B62C9N29 glass (at.%, ρ = 3.236 g/cm³) by r2SCAN with HSE06's shift (remark: a learned potential made the glass; this method failed a lab check: refractive index) → refractive index at 633 nm 2.749
amorphous Sn60Hf24Ga16 oxide by r2SCAN with HSE06's shift (remark: a learned potential made the glass) → refractive index at 633 nm 2.043
ZnO–In2O3–SnO2–Ga2O3 glass (68.7 mol% ZnO, 17.5 mol% In2O3, 10.8 mol% SnO2, 3 mol% Ga2O3) by r2SCAN with HSE06's shift (remark: a learned potential made the glass) → refractive index at 633 nm 2.123
ZnO-SnO2-In2O3 glass (molar ratio 67:23.1:9.9) by r2SCAN with HSE06's shift (remark: a learned potential made the glass) → refractive index at 633 nm 2.096